{"compound": "InGa2Al2", "space_group": "P4/mbm", "method": "DFT-r2SCAN", "states at the Fermi level per eV per atom of its element (In 5s)": 0.098, "states at the Fermi level per eV per atom of its element (In 5p)": 0.33, "states at the Fermi level per eV per atom of its element (Ga 4s)": 0.11, "states at the Fermi level per eV per atom of its element (Ga 4p)": 0.25, "states at the Fermi level per eV per atom of its element (Al 3p)": 0.27}
{"compound": "Mn2Pt5Cu", "space_group": "I4/mmm", "method": "DFT-r2SCAN", "states at the Fermi level per eV per atom of its element (Mn 3d)": 0.19, "states at the Fermi level per eV per atom of its element (Pt 5d)": 0.49, "states at the Fermi level per eV per atom of its element (Cu 3d)": 0.14}